First-principles data

| crystal | space group | theory | result |
|---|---|---|---|
| AcZnNS | P63mc | r2SCAN+rVV10 | unit-cell volume 165.9 Å³; number of formula units Z 2; volume per atom 20.74 Å³ |
| tetragonal BaTiO3 | P4mm | GGA-PBEsol | unit cell volume (5 atoms) 64.85 Å³ |
| 3C-SiC | - | GGA-PBE | cell volume (8 atoms) 84.53 Å³ |
| Zr4CuIn3 | P4/mmm | r2SCAN meta-GGA | cell volume (8 atoms) 165.6 Å³ |